Calculated properties

formula	symmetry	method	Frohlich constant for electrons	electron polaron binding energy [meV]	polaron mass for electrons [mₑ]	valence-band Fröhlich constant	averaged LO-phonon energy ELO [meV]
SrSn(PO4)2	C2/c, no. 15	DFT (r2SCAN)	3.15	182	1.3	6.05	55